When hexagonal Ba$_2$Ag$_{12}$In$_7$ (P$\bar{6}$, #174) is calculated with r2SCAN, the unit cell volume (21 atoms) is 471.7 Å³. When orthorhombic AlTi$_{15}$O$_{32}$ (Cmmm, #65) is calculated with r2SCAN+U, the unit cell volume is 995.5 Å³ and the number of atoms in the cell is 96. We ran HISS on orthorhombic Ca$_3$Mg$_4$Ag$_2$La$_3$ (Imm2, #44) and found that its unit cell volume is 725.0 Å³ and its number of formula units Z is 2. We ran r2SCAN+rVV10 on cubic Hf$_3$SnB (Pm$\bar{3}$m, #221) and found that its unit cell volume (5 atoms) is 94.55 Å³. We ran PET-OMat-S (machine-learned potential) on Pb2FeBiO6 (C2/m) (remark: not the ground state) and found that its unit cell volume (Z = 2) is 281.9 Å³. When tetragonal Ta$_4$AgSe$_2$ (I4/mmm, #139) is calculated with r2SCAN+rVV10, the unit cell volume (Z = 2) is 253.4 Å³. We ran PET-MAD-S 1.6 (machine-learned potential) on B20 NiSi (P213) and found that its unit cell volume is 89.35 Å³ and its number of formula units Z is 4. We ran rVV10 on monoclinic C$_5$H$_5$Cl$_3$Ti (P2$_1$/m, #11) and found that its unit cell volume (Z = 2) is 390.4 Å³. We ran mBEEF on HfZrMo4 (F-43m) and found that its unit cell volume is 424.9 Å³ and its number of atoms in the cell is 24. We ran r2SCAN on Ra2BaLaPd4 (P21/m) and found that its unit cell volume is 489.6 Å³ and its number of atoms in the cell is 16. When monoclinic Tl$_2$InCr$_2$HfSe$_8$ (C2/m, #12) is calculated with r2SCAN, the unit cell volume (28 atoms) is 765.2 Å³ and the volume per atom is 27.33 Å³. We ran r2SCAN+rVV10 on cesium scandium iodide (CsScI3) (#194) and found that its unit cell volume is 393.4 Å³ and its number of atoms in the cell is 10. When rutile niobium(IV) oxide is calculated with PBE, the unit cell volume is 71.74 Å³, the number of atoms in the cell is 6 and the volume per atom is 11.96 Å³. When tetragonal Na$_9$Sm$_6$NbO$_{16}$ (P$\bar{4}$2m, #111) is calculated with HSE06, the unit cell volume is 448.6 Å³ and the number of formula units Z is 1. We ran r2SCAN on tetragonal Sc$_5$SiN$_5$ (P4/mmm, #123) and found that its unit cell volume is 127.3 Å³, its number of atoms in the cell is 11 and its volume per atom is 11.57 Å³. When cubic Co$_3$Si (Pm$\bar{3}$m, #221) is calculated with r2SCAN, the unit cell volume is 43.51 Å³, the number of formula units Z is 1 and the volume per atom is 10.88 Å³.